First-principles data

compound & symmetry & functional & volume [Å³ per atom] \\
\hline
Mo$_{3}$Ti & P4/mmm, No. 123 & SG4 & 15 \\